First-principles data

1. Ge3Se4O2 in P1, +2.4% biaxial strain in the (010) plane: r2SCAN strain energy Es 5.497 meV atom⁻¹, mean in-plane stress σ∥ (positive = tensile) 1.536 GPa
2. Al2As3Ga3P2 in Cm, +0.75% shear, axes [001] and [010]: GFN1-xTB (tight binding) strain energy Es 0.163 meV atom⁻¹, shearing stress (τ) 0.313 GPa